At the r2SCAN level, orthorhombic Ga4PdRhSr2(100) surface (Amm2, orthorhombic) (outermost layer half a plane of Ga, subsurface Ga and SrRh and, on the other side, outermost layer half a plane of Ga, subsurface SrPd) shows an average surface formation energy of 0.99 J m⁻² and an isotropic part of the mean tensile surface stress of 0.0 N/m.
According to r2SCAN, the (101) surface of YNiB4 (I4/mmm) (ending in 2 B over 2 Ni and, on the other side, ending in NiB2 over Y) has an average surface formation energy of 2.64 J m⁻² and an isotropic part of the mean tensile surface stress of 2.1 N/m.
According to r2SCAN, the (001) surface of high-temperature V3O5 (C2/c) (ending in O over V and O) has an average surface formation energy of 1.33 J m⁻² and an isotropic part of the mean tensile surface stress of -0.1 N/m.
According to r2SCAN, half-Heusler MnRhSb(100) surface (outermost layer half a plane of Rh, subsurface MnSb) has an average surface formation energy of 1.40 J m⁻² and an isotropic part of the mean tensile surface stress of 1.2 N/m.
At the r2SCAN level, the (001) surface of Ba2MgGa3Al4 (P-4m2) (ending in Ba over Ga and, on the other side, ending in Al over MgGa) shows an average surface formation energy of 1.00 J m⁻² and an isotropic part of the mean tensile surface stress of 0.6 N/m.
At the r2SCAN level, the (001) surface of Zr5Mo (C2/m) (ending in Zr over Zr and Mo and, on the other side, ending in Zr over Zr and Zr) shows an average surface formation energy of 1.59 J m⁻² and an isotropic part of the mean tensile surface stress of 1.3 N/m.
According to r2SCAN+rVV10, tetragonal La2Te(101) surface (I4/mmm, tetragonal) (outermost layer Te, subsurface La and, on the other side, outermost layer La, subsurface La and La) has an average surface formation energy of 0.93 J m⁻² and an isotropic part of the mean tensile surface stress of 1.1 N/m.
According to r2SCAN, orthorhombic IrMgNi(001) surface (Imma, orthorhombic) (outermost layer 2 Ni, subsurface Mg and, on the other side, outermost layer Mg, subsurface 2 Ir) has an average surface formation energy of 1.82 J m⁻² and an isotropic part of the mean tensile surface stress of 2.2 N/m.
At the r2SCAN level, tetragonal Al2Ca5In(110) surface (I4/mcm, tetragonal) (outermost layer half a plane of Ca, subsurface Ca2In2 and, on the other side, outermost layer half a plane of Ca, subsurface Al) shows an average surface formation energy of 0.80 J m⁻² and an isotropic part of the mean tensile surface stress of 0.2 N/m.
According to r2SCAN, cubic Ni4SnZr(110) surface (F-43m, cubic) (outermost layer ZrNi2Sn, subsurface 2 Ni and, on the other side, outermost layer 2 Ni, subsurface ZrNi2Sn) has an average surface formation energy of 1.88 J m⁻² and an isotropic part of the mean tensile surface stress of 1.4 N/m.
At the r2SCAN level, rhombohedral Fe3Hf2Mn(01-12) surface (R-3m, rhombohedral) (outermost layer half a plane of Hf, subsurface MnFe and, on the other side, outermost layer half a plane of Hf, subsurface 2 Fe) shows an average surface formation energy of 2.61 J m⁻² and an isotropic part of the mean tensile surface stress of 1.1 N/m.
At the r2SCAN level, gamma2-Al8Mn5(02-21) surface (R3m, rhombohedral) (outermost layer Mn, subsurface 2 Al (out of 3 Al), Mn and 2 Al and, on the other side, outermost layer Al (out of 3 Al), subsurface 2 Mn) shows an average surface formation energy of 1.53 J m⁻² and an isotropic part of the mean tensile surface stress of 0.9 N/m.
According to r2SCAN, orthorhombic Mo3V4W(001) surface (Pmmm, orthorhombic) (outermost layer VMo, subsurface VMo and VW and, on the other side, outermost layer VMo, subsurface VW) has an average surface formation energy of 2.88 J m⁻² and an isotropic part of the mean tensile surface stress of 4.0 N/m.
At the r2SCAN level, trigonal Ga3O2Sc9(10-11) surface (P-3m1, trigonal) (outermost layer Sc6O2, subsurface Sc3Ga3 and, on the other side, outermost layer Sc3Ga3, subsurface Sc6O2) shows an average surface formation energy of 1.27 J m⁻² and an isotropic part of the mean tensile surface stress of 2.1 N/m.
At the r2SCAN level, tetragonal Al2LaZn2(001) surface (I4/mmm, tetragonal) (outermost layer La, subsurface Zn and, on the other side, outermost layer Zn, subsurface 2 Al) shows an average surface formation energy of 1.46 J m⁻² and an isotropic part of the mean tensile surface stress of 0.5 N/m.
According to r2SCAN, tetragonal In5La9Ru4(101) surface (I4/mmm, tetragonal) (outermost layer La, subsurface Ru and, on the other side, outermost layer La, subsurface In and Ru) has an average surface formation energy of 0.85 J m⁻² and an isotropic part of the mean tensile surface stress of 0.8 N/m.